monoclinic Ca4Te2SeS in P2/m by r²SCAN+rVV10 → 46 component of the elastic stiffness tensor in Voigt notation 8.8 GPa
amorphous Si85Ti8Mg7 oxynitride with 33% N by HSE06 hybrid DFT (remark: a learned potential made the glass) → calculated Eg including tail states 3.532 eV
tetragonal ZnNi3 in I4/mmm by PET-OMat-S (machine-learned potential) → ΔEf -0.12 eV per atom
W7MoSe16 in P-6m2, at 600 K by r²SCAN+rVV10 → median free path of the heat carriers 86 nm, median phonon group velocity (heat-carrying modes) 2.7 km s⁻¹, median lifetime of heat-carrying phonons 27 ps
monoclinic MnNi2PdPt in P2_1/m by r2SCAN meta-GGA → resistivity–mean free path product along the worst axis 14.6 ×10⁻¹⁶ Ω m², transport spin polarization Pt 62 %
cubic CoAl (111)/rhombohedral Al2O3 (0001) interface by r²SCAN+rVV10 with HSE06 band edges (remark: this method failed a lab check: a barrier's change between two metals on one substrate) → Schottky barrier Φn 3.79 eV, Schottky barrier Φp 4.41 eV
Ag2BeSiS4 in I-4 by r2SCAN meta-GGA → 11 component of the elastic stiffness tensor in Voigt notation 105 GPa, 12 component of the elastic stiffness tensor in Voigt notation 63.9 GPa, 13 component of the elastic stiffness tensor in Voigt notation 62.4 GPa, 33 component of the elastic stiffness tensor in Voigt notation 86.1 GPa, 44 component of the elastic stiffness tensor in Voigt notation 24.7 GPa, 66 component of the elastic stiffness tensor in Voigt notation 37.8 GPa
orthorhombic TiNbNi in Ima2 by r2SCAN meta-GGA → Ti-site Vzz 2.09 ×10²¹ V/m², titanium electric field gradient (EFG) asymmetry parameter 0.76, absolute value of eQV_zz/h at the titanium nucleus 12.5 MHz, highest ν_NQR(Ti) 2.52 MHz, Nb-site Vzz -5.52 ×10²¹ V/m², niobium electric field gradient (EFG) asymmetry parameter 0.84